Computed values

Crystal, Symmetry, Functional, Result
ferroelectric LiNbO3, R3c, HSE06, "unit cell volume (hexagonal axes, 30 atoms) 315.9 Å³; volume per atom 10.53 Å³"
ordered In0.5Ga0.5Se0.5Te0.5, P-6m2, PET-OMat-S+D3(BJ) (machine-learned potential), unit cell volume (8 atoms) 237.4 Å³; volume per atom 29.67 Å³
LiMgPd2In2, P-3m1, r2SCAN, unit cell volume 102.1 Å³; number of formula units Z 1
KRhSe2, R-3m, r²SCAN+rVV10, "unit cell volume (hexagonal axes, Z = 3) 269.5 Å³"
W4Mo, Fmmm, EAM (force field), unit cell volume 316.9 Å³; number of formula units Z 4; volume per atom 15.85 Å³
KLaTi2O6, P4/mmm, PBE, unit cell volume (Z = 1) 122.0 Å³
Ti4TaV3C4, R3m, r2SCAN, unit cell volume (hexagonal axes) 445.8 Å³; number of atoms in the cell 36; volume per atom 12.38 Å³
ZnHg2SSe2, Cmc21, PBEsol, unit cell volume (24 atoms) 608.1 Å³
Ru2Cu3Al5, P4/mmm, r2SCAN, unit cell volume (10 atoms) 131.1 Å³; volume per atom 13.11 Å³
MgTiO3, P4mm, MACE-MPA-0+D3(BJ) (machine-learned potential), unit cell volume 63.12 Å³; number of atoms in the cell 5
L12 Pt3Cu, Pm-3m, EAM (force field), unit cell volume (4 atoms) 55.66 Å³
RbK2Pt8, P63/mmc, r2SCAN, unit cell volume 446.2 Å³; number of atoms in the cell 22
Zr4PdAg, Cmmm, r²SCAN+SOC, unit cell volume 247.9 Å³; number of formula units Z 2
Pb2SeO4F2, C2/c, r²SCAN+rVV10, unit cell volume 535.4 Å³; number of atoms in the cell 36
PbMgC2O6, R-3, PBEsol, "unit cell volume (hexagonal axes, Z = 3) 348.1 Å³"
GeBiSbSe4, I-4m2, PET-OMAD-S (machine-learned potential), unit cell volume 362.5 Å³; number of atoms in the cell 14; volume per atom 25.89 Å³